First-principles data

Calculations on Sn₅S₂Te₃ [Cm, #8] (+2% equibiaxial strain in (001)) with r2SCAN yield a min. optical phonon freq. at Γ (imag. as negative) of 32.81 cm^-1.
Calculations on TaCuGe [P6₃/mmc, #194] (with the lattice vectors of ZrCuGe) with PET-OMat-S (machine-learned potential) yield a min. optical phonon freq. at Γ (imag. as negative) of 60.30 cm^-1.
With MACE-MPA-0 (machine-learned potential), we obtain for aluminium antimonide (AlSb) [P6₃/mmc, #194] (-1% equibiaxial strain in (0001)) a min. optical phonon freq. at Γ (imag. as negative) of 94.58 cm^-1.
With PET-OMat-S (machine-learned potential), we obtain for Mn₅Ru [P6̄2m, #189] a min. optical phonon freq. at Γ (imag. as negative) of 143.4 cm^-1.
Calculations on In₄Ga₃P₃As₄ [R3m, #160] with PET-OMat-S (machine-learned potential) yield a min. optical phonon freq. at Γ (imag. as negative) of 28.51 cm^-1.
With vdW-DF2, we obtain for LiSePS [Pm, #6] a min. optical phonon freq. at Γ (imag. as negative) of 101.3 cm^-1.
With HSE06+D3(BJ), we obtain for black P [Cmce] (-2.25% uniaxial strain along [100]) a min. optical phonon freq. at Γ (imag. as negative) of 91.41 cm^-1.
Calculations on Ga₂Al₃P₄As [Imm2, #44] (at 8 gigapascals) with LDA yield a min. optical phonon freq. at Γ (imag. as negative) of 69.79 cm^-1.
Calculations on BaZnOSe [P3m1, #156] with HISS+SOC yield a min. optical phonon freq. at Γ (imag. as negative) of 77.55 cm^-1.
With r2SCAN+D3(BJ), we obtain for SbO₂IF₈ [P2₁/c, #14] (at 4 gigapascals) a min. optical phonon freq. at Γ (imag. as negative) of 59.06 cm^-1.
With MACE-MPA-0+D3(BJ) (machine-learned potential), we obtain for ThSe₂Cl₂ [C2/m, #12] a min. optical phonon freq. at Γ (imag. as negative) of 50.68 cm^-1.
Calculations on Mg3Mn3Se4Te2 [P3m1] (+3% biaxial strain in the (0001) plane, other dimensions held) with HSE06 (remark: not the ground state) yield a min. optical phonon freq. at Γ (imag. as negative) of 26.09 cm^-1.
Calculations on BaCdCO3F2 [P63/m] (on the lattice of BaZnCO3F2) with PBEsol yield a min. optical phonon freq. at Γ (imag. as negative) of 68.23 cm^-1, a mean clamped-ion dielectric constant of 3.195, a long-wavelength index of refraction (isotropic average) of 1.787 and a refractive index difference n_e − n_o of -0.119.
With MACE-MPA-0+D3(BJ) (machine-learned potential), we obtain for In₂TeSe [Cm, #8] (under uniaxial strain of +3% in the [010] direction) (remark: doubtful: it relaxed to a cell whose proportions differ from the given one's by over 8%) a min. optical phonon freq. at Γ (imag. as negative) of 51.20 cm^-1.
Calculations on MoNb₂TaC₄ [Pmmm, #47] with PET-MAD-S 1.6 (machine-learned potential) yield a min. optical phonon freq. at Γ (imag. as negative) of -135.9 cm^-1.
With rVV10, we obtain for TiClBr₃ [Cc, #9] a min. optical phonon freq. at Γ (imag. as negative) of 31.08 cm^-1.